Calculated properties

Compound, Symmetry, Case, Method, Surface ionisation energy by HSE06 [eV], Surface electron affinity by HSE06 [eV]
ZnRe₂O₈ (zinc rhenium oxide), P3̄m1, (0001) surface, "HSE06, as a correction to r2SCAN+rVV10", 10.04, 4.57